DFT (PBEsol) predicts that HfTiP (#189) has a unit-cell volume (9 atoms) of 141.1 Å³ and a volume per atom of 15.68 Å³.